Simulation summary

crystal, symmetry, functional, result
L12 Rh3Ta, No. 221, HISS, cell volume (4 atoms) 56.48 Å³
MgO2Zn, No. 156, SevenNet-l3i5 (machine-learned potential), cell volume 49.31 Å³; number of formula units Z 1; volume per atom 12.33 Å³
Cu2GeHgSSeTe2, No. 8, HSE06 hybrid DFT, cell volume 404.3 Å³; number of atoms in the cell 16
Cd2Sb2Sr, No. 164, PBE+D3(BJ), cell volume 150.6 Å³; number of atoms in the cell 5; volume per atom 30.12 Å³
Ge2Se3Sn2Te, No. 123, DFT-LDA, cell volume 197.5 Å³; number of formula units Z 1
Na2NbVS4, P-6m2, DFT-LDA, cell volume (8 atoms) 130.7 Å³
Zr2GaC, P63/mmc, MS0, cell volume 135.4 Å³; number of formula units Z 2; volume per atom 16.92 Å³
Pd4Al3Pb, R3, PET-MAD-S 1.6 (machine-learned potential), "cell volume (hexagonal axes, 24 atoms) 382.8 Å³; volume per atom 15.95 Å³"
O9Pb3TiZr2, No. 156, r2SCAN meta-GGA, cell volume 208.8 Å³; number of atoms in the cell 15; volume per atom 13.92 Å³
PbLaAuSeTe2, Cmcm, DFT (PBEsol), cell volume (24 atoms) 682.7 Å³
Cd2KMg2P3, No. 166, SCAN+rVV10, "cell volume (hexagonal axes, 24 atoms) 559.8 Å³"
Au3Ca2, No. 164, HSE06 hybrid DFT, cell volume (Z = 1) 128.9 Å³
BiClSe, No. 156, rVV10, cell volume 90.46 Å³; number of atoms in the cell 3
MnCo3Ni4Al8, I4/mmm, MACE-MPA-0 (machine-learned potential), cell volume 382.1 Å³; number of atoms in the cell 32
NbV, Pm-3m, r2SCAN meta-GGA, cell volume 31.71 Å³; number of formula units Z 1; volume per atom 15.86 Å³
double perovskite NbO6ScSr2, No. 14, r2SCAN meta-GGA, cell volume 262.0 Å³; number of formula units Z 2